First-principles data

Compound & Symmetry & Theory & Result \\
\hline
BaPbTi2O6 & I4mm & MACE-MPA-0 (machine-learned potential) & unit cell volume (Z = 2) 284.1 Å³ \\
Ti3Zn & P63/mmc & DFT-r2SCAN & unit cell volume (Z = 2) 129.8 Å³ \\
Cu2OsBr6 & R-3 & r²SCAN+rVV10 & cell volume (hexagonal axes, Z = 3) 661.8 Å³ \\
InGa2Al2P5 & C222, orthorhombic & SevenNet-l3i5 (machine-learned potential) & unit cell volume (40 atoms) 874.9 Å³; volume per atom 21.87 Å³ \\
Hf4GaPb & I422 & DFT-r2SCAN & unit cell volume (12 atoms) 255.5 Å³ \\
BaSrTa2O7 & Immm, orthorhombic & r²SCAN+rVV10 & unit cell volume (Z = 4) 627.9 Å³; volume per atom 14.27 Å³ \\
Hf2Mo3Si & P63/mmc, hexagonal & DFT-r2SCAN & unit cell volume 205.9 Å³; number of atoms in the cell 12 \\
Pb2SnTi3O9 & P-3m1, trigonal & SevenNet-0 (machine-learned potential) & unit-cell volume (15 atoms) 187.0 Å³ \\
InB5P6 & Amm2, orthorhombic & GFN1-xTB (tight binding) & cell volume 421.2 Å³; number of atoms in the cell 24; volume per atom 17.55 Å³ \\
Cu3HfTa3O11 & R-3c, rhombohedral & r²SCAN+U & volume of the conventional unit cell (hexagonal axes) 1285 Å³; number of formula units Z 6; volume per atom 11.90 Å³ \\
RbCd4P2As & R-3m, rhombohedral & DFT-PBEsol & volume of the unit cell (hexagonal axes) 604.4 Å³; number of atoms in the cell 24; volume per atom 25.18 Å³ \\
YCuMg2W4O16 & P2/c, monoclinic & DFT-HSE06 & unit-cell volume (48 atoms) 561.6 Å³; volume per atom 11.70 Å³ \\
HgCr4O7 & C2/c, monoclinic & PBE+U & unit cell volume (Z = 4) 697.4 Å³ \\
ScAl3N4 & Pm-3m, cubic & DFT-r2SCAN & volume of the conventional unit cell 73.53 Å³; number of formula units Z 1; volume per atom 9.191 Å³ \\
antiperovskite Sc3InC & Pm-3m, cubic & DFT-PBEsol & volume of the unit cell 91.88 Å³; number of formula units Z 1 \\
RbBiInF6 & F-43m, cubic & DFT-r2SCAN & unit cell volume 740.5 Å³; number of atoms in the cell 36 \\